Computed values

Calculations on CoSr₄SbO₈ (space group Cmmm) with r2SCAN+U yield a computed energy gap of 1.8 eV.
With HSE, we obtain for C4H14Na2O9S4 (space group Pc) a computed energy gap of 5.3 eV.
With HSE, we obtain for Mg₃BeS₂Se₂ (space group R3m) a computed energy gap of 3.6 eV.
Calculations on Ba2ZnSb2 (space group Ibam) with HSE yield a computed energy gap of 0.8 eV.
Calculations on InCuSrP₂ (space group C2/m) with HSE yield a computed energy gap of 0.9 eV.
With GGA-PBEsol, we obtain for PdNbGeSi (space group Pmn2₁) a computed energy gap of 0.0 eV.
With r²SCAN, we obtain for TlFe₁₃Pr₆ (space group I4/mcm) (remark: 4f levels left out) a computed energy gap of 0.0 eV.
Calculations on HgPdTl₂Br₆ (space group C2/m) with r2SCAN+SOC yield a computed energy gap of 1.4 eV.
With HSE, we obtain for Sc₆Ge₂Te₃S (space group C2/m) a computed energy gap of 0.0 eV.
Calculations on Sr2Y2Ge2O (space group I4/mmm) with HSE yield a computed energy gap of 0.0 eV.
Calculations on Fe3Pt4Al (space group Pmmm) with HISS yield a computed energy gap of 0.0 eV.
With HSE, we obtain for phosphoryl fluoride (space group P-3m1) a computed energy gap of 8.0 eV.